compound  symmetry  system  theory  result
orthorhombic ZnBeTe2  Pmc2_1  temperature: 300  Boltzmann equation in PET-MAD, on a structure that the potential relaxed and DFT didn't  direction-averaged lattice thermal conductivity at 300 K from the phonon BTE with a machine-learning interatomic potential 17.63 W m⁻¹ K⁻¹; κL along the highest-κL direction (BTE, MLIP, 300 K) 19.75 W m⁻¹ K⁻¹; lattice thermal conductivity along the least conductive direction at 300 K (BTE, machine-learned potential) 16.50 W m⁻¹ K⁻¹; max/min LTC anisotropy at 300 K (MLIP-BTE) 1.20; isotopically pure mean κL at 300 K (MLIP, BTE) 18.91 W m⁻¹ K⁻¹; average phonon linewidth-to-frequency ratio at 300 K from the Boltzmann transport equation with a machine-learned interatomic potential 0.59 %
TiNi2B4  Immm  -  DFT (r2SCAN)  perceptual lightness L* 78; colour parameter a* 3; colour coordinate b* 7; chroma C* 8
hexagonal Ti4CdC2P  P-6m2  on the lattice of Ti4InC2P  DFT (r2SCAN)  mean nearest-neighbour distance 2.297 Å; mean Cd-site bond distance (CN = 12) 3.097 Å
orthorhombic Sr2FeGaO5  Cmc2_1  -  r2SCAN+U  average Sr Bader charge 1.60 e; average Fe Bader charge 1.81 e; average Ga Bader charge 1.86 e; average O Bader charge -1.37 e
orthorhombic B4PAsSb2  Pmm2  -  DFT (r2SCAN)  formation energy from the elements 0.12 eV per atom
tetragonal Pt3Sb  I4/mmm  -  HSE06+SOC  carrier concentration n = p in the undoped material at 300 K 9.7e+20 per cm³; carrier concentration n = p in the undoped material at 600 K 9.9e+20 per cm³; carrier concentration n = p in the undoped material at 900 K 1e+21 per cm³
tetragonal ordered In0.4Ga0.4Al0.2  P4/mbm  -  DFT (r2SCAN)  abs(CQ) for Ga 14.9 MHz; highest ν_NQR(Ga) 7.73 MHz; aluminum electric field gradient (Vzz) 2.33 ×10²¹ V/m²; (Vxx − Vyy)/Vzz at the Al site 0.00; abs(CQ) for Al 8.27 MHz; highest ν_NQR(Al) 2.48 MHz
hexagonal SrHf3As4  P6_3/mmc  -  DFT (r2SCAN)  imaginary part of the interband dielectric function at 0.5 eV 37; imaginary part of the interband dielectric function at 0.75 eV 36; imaginary part of the interband dielectric function at 1 eV 21; imaginary part of the interband dielectric function at 1.25 eV 13; imaginary part of the interband dielectric function at 1.5 eV 7.0; imaginary part of the interband dielectric function at 2 eV 9.7